HgIn₂Se₃ (Pmma, no. 51) was studied in r2SCAN, where its r2SCAN electronic dielectric constant equals 8.61.